Formula & Space group & Theory & Result \\
\hline
Ti2MoNi & Cmmm & r2SCAN meta-GGA & unit cell volume 116.7 Å³; number of atoms in the cell 8 \\
Cd$_{4}$S$_{3}$Se & P3m1 & SevenNet-l3i5 (machine-learned potential) & unit-cell volume 217.1 Å³; number of atoms in the cell 8 \\
BaSrZrPbO$_{6}$ & F$\bar{4}$3m & MACE-MPA-0+D3(BJ) (machine-learned potential) & cell volume (40 atoms) 611.4 Å³ \\
Nb$_{2}$S$_{5}$ & P2/m & DFT (PBE) & unit cell volume (7 atoms) 177.0 Å³ \\
RbC$_{2}$AsO$_{6}$ & C2/c & r2SCAN meta-GGA & cell volume (Z = 4) 638.4 Å³; volume per atom 15.96 Å³ \\
GeSi$_{3}$ & P3 & GFN1-xTB (tight binding) & conventional cell volume 270.8 Å³; number of formula units Z 3; volume per atom 22.57 Å³ \\
LaBC & I4mm & r2SCAN meta-GGA & volume of the unit cell 114.1 Å³; number of formula units Z 2; volume per atom 19.02 Å³ \\
GeSiO$_{4}$ & C222$_{1}$ & DFT (PBE) & unit cell volume (24 atoms) 365.3 Å³ \\